Crystal & Symmetry & Theory & Result \\
\hline
orthorhombic NaBr·H$_2$O & #51 & r²SCAN+rVV10 & principal EFG component V$_{zz}$ at the Br site -3.67 ×10²¹ V/m²; EFG asymmetry parameter η at the Br site 0.20; Br quadrupolar coupling magnitude 27.4 MHz; Br NQR frequency ν$_{NQR}$ (highest line) 13.8 MHz \\
RbCdMnBr5 & C2/c & r²SCAN+U+rVV10 & principal EFG component V$_{zz}$ at the Rb site 3.56 ×10²¹ V/m²; EFG asymmetry parameter η at the Rb site 0.34; Rb quadrupolar coupling magnitude 11.5 MHz; Rb NQR frequency ν$_{NQR}$ (highest line) 5.85 MHz; principal EFG component V$_{zz}$ at the Cd site -7.97 ×10²¹ V/m²; EFG asymmetry parameter η at the Cd site 0.45 \\
tetragonal Ca$_2$NiPd$_3$Sn$_4$ & #115 & r²SCAN & principal EFG component V$_{zz}$ at the Ca site 0.61 ×10²¹ V/m²; EFG asymmetry parameter η at the Ca site 0.13; Ca quadrupolar coupling magnitude 0.601 MHz; Ca NQR frequency ν$_{NQR}$ (highest line) 0.129 MHz; principal EFG component V$_{zz}$ at the Ni site -0.22 ×10²¹ V/m²; EFG asymmetry parameter η at the Ni site 0.00 \\
monoclinic ScHf$_2$Te$_4$ & #12 & r²SCAN+rVV10 & principal EFG component V$_{zz}$ at the Sc site -3.34 ×10²¹ V/m²; EFG asymmetry parameter η at the Sc site 0.58; Sc quadrupolar coupling magnitude 17.8 MHz; Sc NQR frequency ν$_{NQR}$ (highest line) 3.68 MHz; principal EFG component V$_{zz}$ at the Hf site -9.34 ×10²¹ V/m²; EFG asymmetry parameter η at the Hf site 0.32 \\
CuAmSe2 & P3m1 & r²SCAN & principal EFG component V$_{zz}$ at the Cu site -1.28 ×10²¹ V/m²; EFG asymmetry parameter η at the Cu site 0.00; Cu quadrupolar coupling magnitude 6.79 MHz; Cu NQR frequency ν$_{NQR}$ (highest line) 3.39 MHz \\
triclinic FeSnF$_6$ & #2 & r²SCAN+U & principal EFG component V$_{zz}$ at the Fe site 20.4 ×10²¹ V/m²; EFG asymmetry parameter η at the Fe site 0.05; principal EFG component V$_{zz}$ at the Sn site 2.29 ×10²¹ V/m²; EFG asymmetry parameter η at the Sn site 0.87 \\
orthorhombic FrLiAmO$_3$ & #63 & r²SCAN & principal EFG component V$_{zz}$ at the Fr site 22.2 ×10²¹ V/m²; EFG asymmetry parameter η at the Fr site 0.62; principal EFG component V$_{zz}$ at the Li site 0.15 ×10²¹ V/m²; EFG asymmetry parameter η at the Li site 0.67; Li quadrupolar coupling magnitude 0.150 MHz; Li NQR frequency ν$_{NQR}$ (highest line) 0.080 MHz \\
trigonal Tl$_3$Ca$_2$HgF$_9$ & #164 & r²SCAN & principal EFG component V$_{zz}$ at the Ca site -0.25 ×10²¹ V/m²; EFG asymmetry parameter η at the Ca site 0.00; Ca quadrupolar coupling magnitude 0.251 MHz; Ca NQR frequency ν$_{NQR}$ (highest line) 0.054 MHz \\